Nb2Ru4LiIn (P4/mmm)
functional: PET-MAD-S 1.6 (machine-learned potential)
volume of the conventional unit cell (Z = 1): 120.8 Å³
volume per atom: 15.09 Å³

Ruddlesden–Popper O7Sr3Ti2
functional: PBE+D3
volume of the conventional unit cell (Z = 2): 309.6 Å³

trigonal yttrium scandate (P3m1, no. 156)
functional: MACE-MPA-0 (machine-learned potential)
volume of the conventional unit cell: 63.34 Å³
number of atoms in the cell: 5
volume per atom: 12.67 Å³

orthorhombic IrMoNiW (Pmmm, no. 47)
functional: r²SCAN
volume of the conventional unit cell (4 atoms): 55.82 Å³
volume per atom: 13.95 Å³

tetragonal N2O5Zr4 (I4cm, no. 108)
functional: MACE-MPA-0+D3(BJ) (machine-learned potential)
volume of the conventional unit cell (Z = 8): 1068 Å³

tetragonal FeLi3O6 (P-4c2, no. 116)
functional: PBE
volume of the conventional unit cell: 248.6 Å³
number of atoms in the cell: 20
volume per atom: 12.43 Å³

cubic Ag3Sb4Y3 (I-43d, no. 220)
functional: r²SCAN
volume of the conventional unit cell: 979.6 Å³
number of atoms in the cell: 40

ZrIr2 (Fd-3m)
functional: mBEEF
volume of the conventional unit cell: 389.5 Å³
number of atoms in the cell: 24

Ta3Co2Cu (P4/mmm)
functional: HSE06
volume of the conventional unit cell: 85.03 Å³
number of formula units Z: 1

cubic Au2MoO4 (Fd-3m, no. 227)
functional: HSE06
volume of the conventional unit cell: 849.0 Å³
number of formula units Z: 8

tetragonal GeTaV (I4/mmm, no. 139)
functional: PBEsol
volume of the conventional unit cell: 179.3 Å³
number of atoms in the cell: 12

tetragonal N2ScY (P4/mmm, no. 123)
functional: r2SCAN+rVV10
volume of the conventional unit cell: 52.37 Å³
number of atoms in the cell: 4